Calculated properties

According to DFT-r2SCAN, Ti2Mo2C3 (C2/m, no. 12) has a cell volume of 158.5 Å³ and a number of formula units Z of 2.
At the DFT-PBEsol level, LaRh4Sn6 (I-42m, no. 121) shows a unit cell volume (22 atoms) of 465.0 Å³ and a volume per atom of 21.14 Å³.
According to DFT-r2SCAN, AuGaZrO4 (C2/m) has a unit cell volume of 399.6 Å³, a number of formula units Z of 4 and a volume per atom of 14.27 Å³.
At the DFT-PBEsol level, Fe3Co10Pd (P3m1, no. 156) shows a unit cell volume (14 atoms) of 152.7 Å³.
According to DFT-HSE06, La3YO6 (Cm, no. 8) has a volume of the unit cell (20 atoms) of 312.7 Å³ and a volume per atom of 15.64 Å³.
According to PET-OMat-S (machine-learned potential), SrHfZn6Ge3 (P-6) has a unit-cell volume of 203.0 Å³, a number of atoms in the cell of 11 and a volume per atom of 18.46 Å³.
According to PET-MAD-S 1.6 (machine-learned potential), Al5Sb3Te3 (Pmm2) has a unit-cell volume of 341.7 Å³, a number of formula units Z of 1 and a volume per atom of 31.06 Å³.
According to PET-OMat-S (machine-learned potential), PtNiCu2Al4 (Pmm2, no. 25) has a volume of the unit cell of 107.0 Å³ and a number of formula units Z of 1.
According to DFT-r2SCAN, TlCrSe2 (P63/mmc) has a unit cell volume (Z = 2) of 188.0 Å³.
According to r2SCANh, CsLiMoO4 (cesium lithium molybdate) (F-43m, no. 216) has a unit cell volume of 592.5 Å³, a number of formula units Z of 4 and a volume per atom of 21.16 Å³.
At the DFT-r2SCAN level, CaGa5Si3 (P21/m, no. 11) shows a unit cell volume (Z = 4) of 735.8 Å³.
At the DFT-PBEsol level, Li2YbErF8 (I-4) shows a volume of the unit cell of 275.9 Å³, a number of atoms in the cell of 24 and a volume per atom of 11.50 Å³.
At the r2SCAN+rVV10 level, CuSbI (R-3m) shows a unit cell volume (hexagonal axes) of 533.5 Å³, a number of formula units Z of 6 and a volume per atom of 29.64 Å³.
At the DFT-r2SCAN level, TaNb2W2Mo (Amm2) shows a cell volume V (Z = 2) of 201.1 Å³.
At the DFT-PBE level, wurtzite AlN (P63mc) shows a volume of the conventional unit cell of 42.76 Å³, a number of atoms in the cell of 4 and a volume per atom of 10.69 Å³.
According to DFT-PBEsol, VRhPtPd (P4mm, no. 99) has a cell volume V of 55.77 Å³ and a number of formula units Z of 1.